Calculated properties

formula & symmetry & theory & remark & result \\
\hline
LiCa2PSe & P4/mmm & GGA-PBEsol & - & orientationally averaged effective hole mass (harmonic average) 0.307 m₀; G$_{VRH}$ 22.28 GPa; E$_{Hill}$ 56.37 GPa; C$_{11}$ 113.2 GPa; C$_{12}$ 18.28 GPa \\
Ca1 O3 Pd1 & R$\bar{3}$ & r²SCAN & doubtful & orientationally averaged effective hole mass (harmonic average) 3.763 m₀ \\
ordered Cd$_{0.6}$Zn$_{0.4}$Se$_{0.4}$Te$_{0.6}$ & Imm2 & rev-vdW-DF2 & - & orientationally averaged effective hole mass (harmonic average) 0.127 m₀ \\
Ba4 I5 P1 & Immm & GGA-PBEsol & doubtful & orientationally averaged effective hole mass (harmonic average) 2.295 m₀ \\